Compound	Space group	Case	Method	Result
KLiS (potassium lithium sulfide)	#129	-	PBEsol	atomic volume 21.0 Å3/atom
wurtzite BP	-	biaxial ε_∥ = +1%, (0001) plane	GFN1-xTB (tight binding)	lowest zone-centre optic mode frequency (negative when imaginary) 191.4 1/cm
Cs₃LaLu₂S₆ (cesium lanthanum lutetium sulfide)	#12	-	PBEsol	isotropic shear modulus μ (Hill approximation) 25.94 GPa; E_Hill 65.23 GPa; ω_max(Γ) of the simulation cell 265.5 1/cm; mixing enthalpy with respect to R3̄m CsLuS₂ and R3̄m CsLaS₂ 10.55 meV per atom; Hill-averaged Poisson ratio 0.257; speed of sound (longitudinal, polycrystalline) 3.876 km/s
Al₅GaP₆ (aluminum gallium phosphide)	#157	-	PET-MAD-S 1.6 (machine-learned potential)	atomic volume 20.5 Å3/atom
TiAs2-type HfSb₂	-	(101) face	r2SCAN	specific surface energy 0.89 J m-2
AsSnTe	#166	-	rVV10	E_form -0.11 eV per atom
Pb₂GaTaO₆ (lead gallium tantalum oxide)	#225	-	r2SCAN	E_form -2.12 eV per atom
Lu₃ThP₄ (lutetium thorium phosphide)	#221	(100) face	r2SCAN	r2SCAN-calculated energy of nondissociative adsorption of H₂ -0.12 eV